First-principles data

| crystal | symmetry | method | result |
|---|---|---|---|
| Ag<sub>3</sub>Zn<sub>2</sub>In<sub>2</sub> intermetallic | No. 2 | r²SCAN | interband ε<sub>2</sub> at 0.5 eV 89; interband ε<sub>2</sub> at 0.75 eV 66; interband ε<sub>2</sub> at 1 eV 44; interband ε<sub>2</sub> at 1.25 eV 41; interband ε<sub>2</sub> at 1.5 eV 36; interband ε<sub>2</sub> at 2 eV 23 |
| Y<sub>2</sub>Pt<sub>4</sub>GaGe<sub>3</sub> (yttrium platinum gallium germanide) | No. 115 | r²SCAN | interband ε<sub>2</sub> at 3 eV 8.9; interband ε<sub>2</sub> at 5 eV 8.0 |
| Sr<sub>2</sub>Pd<sub>6</sub>GeSb | No. 12 | r²SCAN | interband ε<sub>2</sub> at 3 eV 10; interband ε<sub>2</sub> at 5 eV 4.4 |
| LaAu2Ga3 | P6/mmm | r²SCAN | interband ε<sub>2</sub> at 3 eV 13; interband ε<sub>2</sub> at 5 eV 6.3 |
| Ba<sub>2</sub>AgSb<sub>3</sub> (barium silver antimonide) | No. 69 | r2SCAN+rVV10 | interband ε<sub>2</sub> at 3 eV 11; interband ε<sub>2</sub> at 5 eV 6.0 |
| Sc<sub>5</sub>Au<sub>4</sub>Al intermetallic | No. 123 | r²SCAN | interband ε<sub>2</sub> at 0.5 eV 77; interband ε<sub>2</sub> at 0.75 eV 33; interband ε<sub>2</sub> at 1 eV 17; interband ε<sub>2</sub> at 1.25 eV 15; interband ε<sub>2</sub> at 1.5 eV 14; interband ε<sub>2</sub> at 2 eV 10 |
| Y<sub>2</sub>AsS | No. 166 | r²SCAN | interband ε<sub>2</sub> at 0.5 eV 5.5; interband ε<sub>2</sub> at 0.75 eV 1.4; interband ε<sub>2</sub> at 1 eV 0.58; interband ε<sub>2</sub> at 1.25 eV 0.33; interband ε<sub>2</sub> at 1.5 eV 0.26; interband ε<sub>2</sub> at 2 eV 0.99 |
| CaLa<sub>2</sub>YAs<sub>4</sub> (calcium lanthanum yttrium arsenide) | No. 10 | r2SCAN+rVV10 | interband ε<sub>2</sub> at 0.5 eV 23; interband ε<sub>2</sub> at 0.75 eV 13; interband ε<sub>2</sub> at 1 eV 11; interband ε<sub>2</sub> at 1.25 eV 10; interband ε<sub>2</sub> at 1.5 eV 8.4; interband ε<sub>2</sub> at 2 eV 6.0 |
| HfCo<sub>3</sub>Si<sub>2</sub> (hafnium cobalt silicide) | No. 191 | r²SCAN | interband ε<sub>2</sub> at 3 eV 12; interband ε<sub>2</sub> at 5 eV 8.8 |
| CaLaPt<sub>2</sub>In<sub>4</sub> intermetallic | No. 38 | r²SCAN | interband ε<sub>2</sub> at 3 eV 12; interband ε<sub>2</sub> at 5 eV 6.7 |
| Sn2TeSe2 | Immm | r2SCAN+rVV10 | interband ε<sub>2</sub> at 0.5 eV 21; interband ε<sub>2</sub> at 0.75 eV 8.1; interband ε<sub>2</sub> at 1 eV 6.6; interband ε<sub>2</sub> at 1.25 eV 17; interband ε<sub>2</sub> at 1.5 eV 12; interband ε<sub>2</sub> at 2 eV 17 |
| CaCu<sub>2</sub>Ge<sub>2</sub> (calcium copper germanide) | No. 139 | r²SCAN | interband ε<sub>2</sub> at 3 eV 14; interband ε<sub>2</sub> at 5 eV 7.7 |
| WAlGe (tungsten aluminum germanide) | No. 153 | r²SCAN | interband ε<sub>2</sub> at 0.5 eV 25; interband ε<sub>2</sub> at 0.75 eV 9.0; interband ε<sub>2</sub> at 1 eV 13; interband ε<sub>2</sub> at 1.25 eV 12; interband ε<sub>2</sub> at 1.5 eV 13; interband ε<sub>2</sub> at 2 eV 16 |
| Mg<sub>5</sub>Zn intermetallic | No. 123 | r²SCAN | interband ε<sub>2</sub> at 3 eV 2.6; interband ε<sub>2</sub> at 5 eV 0.62 |
| Ag<sub>7</sub>Zn intermetallic | No. 225 | r²SCAN | interband ε<sub>2</sub> at 3 eV 3.1; interband ε<sub>2</sub> at 5 eV 3.9 |
| NbVC<sub>2</sub> (niobium vanadium carbide) | No. 166 | r²SCAN | interband ε<sub>2</sub> at 0.5 eV 105; interband ε<sub>2</sub> at 0.75 eV 55; interband ε<sub>2</sub> at 1 eV 33; interband ε<sub>2</sub> at 1.25 eV 19; interband ε<sub>2</sub> at 1.5 eV 14; interband ε<sub>2</sub> at 2 eV 14 |